| Formula | Space group | observed | Theory | Remark | Sm spin moment [μ_B] |
|---|---|---|---|---|---|
| alpha-samarium metal | R-3m | ordered moment = 0.1 μB (rhombohedral, for Sm) | B3LYP | 4f moments left out | 0.00 |